r²SCAN+rVV10 run on Ti4Te5 (C2/m, No. 12) finished: ΔEf = -0.9 eV/atom
DFT-PBEsol run on Mg2Cd3Se2Te3 (Imm2) finished: ΔEf = -0.6 eV/atom
r²SCAN+U run on Li4ZnMnO6 (C2) finished: ΔEf = -1.8 eV/atom
DFT-r2SCAN run on stannite Cu2CoSnSe4 (remark: doubtful: it includes the strain energy of another functional's geometry) finished: ΔEf = -0.3 eV/atom
mBEEF run on WTa2S4Se2 (P3m1, No. 156) (remark: doubtful: it includes the strain energy of another functional's geometry) finished: ΔEf = -0.8 eV/atom
DFT-r2SCAN run on ZrRhCuSi2 (I-4m2, No. 119) finished: ΔEf = -0.8 eV/atom
DFT-r2SCAN run on LaAsO (Cmcm, No. 63) finished: ΔEf = -2.5 eV/atom
DFT-r2SCAN run on villiaumite (NaF) finished: ΔEf = -3.0 eV/atom; vs experimental value: formation enthalpy -576.6 kJ/mol (villiaumite)
r²SCAN+rVV10 run on V3WSi2C6 (P3m1, No. 156) (remark: doubtful: it includes the strain energy of another functional's geometry) finished: ΔEf = 0.1 eV/atom
r²SCAN+U+rVV10 run on RaMnI4 (I4_1/amd, No. 141) finished: ΔEf = -1.4 eV/atom
DFT-r2SCAN run on Y3PdAl3Ge2 (P-62m, No. 189) finished: ΔEf = -0.9 eV/atom
r²SCAN+U run on CrNbO4 (C2/m) finished: ΔEf = -2.8 eV/atom